Calculated properties

Calculations on Mg2AgZn3 (R-3m, No. 166) with r2SCAN yield a stiffness matrix element C11 of 148 GPa, a stiffness matrix element C12 of 41.9 GPa, a stiffness matrix element C13 of 44.4 GPa, a stiffness matrix element C33 of 164 GPa, a stiffness matrix element C44 of 49.1 GPa and a stiffness matrix element C14 of 12.2 GPa. With r2SCAN, we obtain for Y2RhPtSi4 (Amm2, No. 38) a bulk resistivity times mean free path along the axis where the product is largest of 38.7 ×10⁻¹⁶ Ω m². With BLYP, we obtain for Li3AgCl4 (R3m, No. 160) (+2% biaxial strain in the (0001) plane) a calculated E_g^dir of 2.837 eV. With r²SCAN+U, we obtain for the pyrochlore Y2Mn2O7(2 1 1) surface (terminated by a half-occupied layer of YMn, with 2 O beneath) a vertical relaxation of surface yttrium (negative towards the centre of the slab) of -0.34 Å and a vertical relaxation of surface manganese (negative towards the centre of the slab) of -0.70 Å. Calculations on BaSrSiO4 (P212121, No. 19) with r2SCAN yield a hole effective mass along b of 2.5 m0, a m_h* along c of 7.3 m0 and a hole effective mass along [100] of 8.6 m0. With r²SCAN+rVV10, we obtain for SbAsP2 (R3m, No. 160) a g(E_F) of 0.14 per eV per atom. Calculations on Ta14NbMo (Cmmm, No. 65) with r2SCAN yield a shear modulus G of 65.9 GPa, a tensile modulus of 178 GPa, a Poisson coefficient of 0.35, a mass density of 15.8 g/cc, a K of 204 GPa and a universal anisotropy index A^U of 0.01. Calculations on In2AsBi (P-4m2, No. 115) with r2SCAN yield an a-axis lattice constant of 4.540 Å and a c lattice constant of 6.455 Å. Calculations on CaNiAl6 (P4/mmm, No. 123) with r2SCAN yield a mean Ca Bader volume of 14.5 Å^3 and a mean Ni Bader volume of 28.8 Å^3. With PET-OMat-S (machine-learned potential), we obtain for Y2FeIrGa4 (Amm2, No. 38) (remark: not the ground state) a formation enthalpy of -0.57 eV atom⁻¹. With HLE17, we obtain for a sheet of InSbSSe2 (P3m1) (1 layer) (remark: doubtful) a surface ionization potential of 6.90 eV. Calculations on SrGaSbO5 (C2/c, No. 15) with r²SCAN shifted to the HSE06 gap yield an absorption threshold for vertical transitions at α = 1 μm⁻¹ of 4.61 eV, a calculated blueshift of the absorption onset from the bandgap of 0.48 eV, an absorption threshold for vertical transitions at α = 10 μm⁻¹ of 5.23 eV, a direct optical absorption coefficient α at λ = 589 nm of 0.00 per μm and an ideal solar conversion efficiency of a 0.5 micron thick PV cell without phonon-assisted absorption of 0.0 %.